DFT results

GaZn6Ca12 in No. 204
functional: r²SCAN
unit-cell volume (Z = 2): 1127 Å³

Au3Ti2 in No. 63
functional: HSE
unit-cell volume: 336.5 Å³
number of formula units Z: 4

BTaO4 in No. 216
functional: HSEsol
unit-cell volume (24 atoms): 430.8 Å³
volume per atom: 17.95 Å³

Al2GaP3 in No. 156
functional: MACE-MPA-0 (machine-learned potential)
unit-cell volume: 124.7 Å³
number of atoms in the cell: 6

BaCu5Al in P-3
functional: r²SCAN
unit-cell volume (Z = 2): 268.7 Å³

ZnHgSeTe in No. 9
functional: PET-OMAD-S (machine-learned potential)
unit-cell volume (16 atoms): 448.8 Å³
volume per atom: 28.05 Å³

CdBeGe2P4 in No. 82
functional: HSE
unit-cell volume (Z = 2): 317.8 Å³

BAlN2 in P-4m2
functional: RPBE
unit-cell volume (4 atoms): 32.93 Å³
volume per atom: 8.232 Å³